DFT (r2SCAN) predicts that tetragonal Na5GdMo4O16 (I41/a, #88) has an elastic modulus c16 of -6.6 GPa.

r2SCAN shifted to the HSE06 gap gives orthorhombic Li2Mg3F8 (Cmce, #64) a refractive index along the a axis at 589 nm of 1.36, a refractive index for 589 nm light polarised parallel to the b-axis of 1.35 and an index of refraction along c at a wavelength of 589 nm of 1.35.

DFT (r2SCAN) gives ScMgPd2Al4 (Amm2) an unscreened intraband plasma energy of 4.67 eV, a minimum Drude plasma frequency over polarization directions of 4.20 eV, an energy of the lowest plasmon mode of 15.12 eV, a −Re(ε)/Im(ε) at a wavelength of 633 nm of 0.11, a percentage of solar radiation absorbed by an opaque slab of 37 % and a T_lum (film thickness 10 nm) of 24 %.

DFT (r2SCAN) predicts that orthorhombic Y3Ni4Si4 (Immm, #71) has a mean interband ε″ (800–2500 nm) of 22.

DFT (r2SCAN) gives hexagonal Sc3RuIn3Sn2 (P-62m, #189) a CIELAB lightness L* of 77, an a* (CIELAB colour) of -2, a yellowness (b*) of -3 and a C*ab of 3.

r2SCAN+rVV10 predicts that Ca2N (R-3m) has an EFG Vzz (Ca) of 0.71 ×10²¹ V/m², an electric field gradient asymmetry η at the calcium nucleus of 0.00, a size of the Ca NMR quadrupolar coupling CQ of 0.702 MHz, a highest Ca NQR frequency of 0.150 MHz, an EFG Vzz (N) of 1.39 ×10²¹ V/m² and an electric field gradient asymmetry η at the nitrogen nucleus of 0.00.

hybrid DFT (HSE06) gives holes in monoclinic holmium oxysulfate (C2/c, #15) a Seebeck coefficient (1e+18 cm⁻³ doping, 900 K) of 847 μV/K, a Seebeck coefficient (1e+19 cm⁻³ doping, 900 K) of 649 μV/K, a Seebeck coefficient (1e+20 cm⁻³ doping, 900 K) of 450 μV/K and a Seebeck coefficient (1e+21 cm⁻³ doping, 900 K) of 250 μV/K.

DFT (r2SCAN) predicts that Hf3Ni12Sn (P4/mmm) has an electron occupation of the 5p subshell per tin atom of 3.0 and a barycentre of the filled part of the Sn 5p band referenced to the Fermi energy of -4.76 eV.

r2SCAN with HSE06 band edges predicts that Si(111) covered by IrSi, with Y segregated at the interface (remark: this method failed its lab check) has a Schottky barrier to the conduction band of 0.41 eV and a Schottky barrier to the valence band of 0.71 eV.

r2SCAN+rVV10 predicts that nissonite (Cu2Mg2(PO4)2(OH)2·5H2O) has an elastic modulus c44 of 48.2 GPa, an elastic modulus c55 of 22.3 GPa, an elastic modulus c66 of 26.4 GPa, an elastic modulus c15 of -1.2 GPa, an elastic modulus c25 of 1.0 GPa and an elastic modulus c35 of -7.4 GPa.

DFT (r2SCAN) predicts that tetragonal SrRh4B4 (P42/n, #86) has a N(EF) of 0.45 per eV per atom.

r2SCAN with HSE06 band edges predicts that a niobium dopant on a zirconium site in monoclinic Zr5Ti7O24 (Pc, #7) (site 2a at 0 0.08 0) has a charge-state transition level (+1/0) referenced to the VBM of 4.09 eV and a charge-state transition level (+1/0) under the CBM of 0.75 eV.

DFT (r2SCAN) predicts that orthorhombic HfZrC (Imma, #74) has a formation enthalpy of -0.76 eV per atom.

vdW-DF3-opt2 predicts that Mn3O4 (I41/amd) has a formation enthalpy of -1.76 eV per atom. In the lab, Mn3O4 (I41/amd) shows a formation enthalpy of -1387 kJ/mol (298 K).

r2SCAN with HSE06 band edges gives the hydrogen interstitial in rhombohedral CaSc2TiO6 (R3, #146) (in the growth that favours it most) an E_f(q = +1, EF = E_VBM) of -2.15 eV, an E_f(q = 0, EF = E_VBM) of 1.95 eV and an E_f(q = -1, EF = E_VBM) of 6.18 eV.

DFT (r2SCAN) gives the (1 0 0) facet of tetragonal Sr2Ag2NiO2Se2 (I4/mmm, #139) (4.0 Å film) a DOS within ~0.2 eV of EF of 0.180 states/eV per atom, a degree of spin polarisation around EF of -58.99 % and a largest on-site spin moment of 1.328 μ_B.